Calculated properties

Q: What does r2SCAN+rVV10 give for NaCl-type MgTe?
A: The closest Mg–Te contact distance is 2.96 angstrom.

Task: estimate the r2SCAN+U result for tetragonal BaFeSi4O10 (space group P4/ncc, No. 130).
Answer: mean atoms-in-molecules (AIM) basin volume for Ba 24.6 Å³, mean atoms-in-molecules (AIM) basin volume for Fe 16.0 Å³, mean atoms-in-molecules (AIM) basin volume for Si 2.7 Å³ and mean atoms-in-molecules (AIM) basin volume for O 17.7 Å³